Within PET-MAD-S 1.6 (machine-learned potential), HfPb in Cmcm is found to have a volume of the conventional unit cell of 195.3 Å³ and a number of formula units Z of 4.

Within r²SCAN, Rb<sub>3</sub>Nd<sub>3</sub>SeS<sub>5</sub> in P6<sub>3</sub> is found to have a volume of the conventional unit cell (Z = 2) of 727.7 Å³.

Within GGA-PBEsol, Ba<sub>2</sub>Cl<sub>5</sub> in Ibam is found to have a volume of the conventional unit cell (28 atoms) of 752.5 Å³.

Cu<sub>4</sub>(SO<sub>4</sub>)Se in P2<sub>1</sub>3 was studied in r²SCAN+rVV10, where its volume of the conventional unit cell equals 565.2 Å³, its number of atoms in the cell equals 40 and its volume per atom equals 14.13 Å³.